DFT results

Li4(BH4)(NH2)3 (space group I213) was studied in r²SCAN, where its (e31,f²/ε)_max equals 0.03 GPa.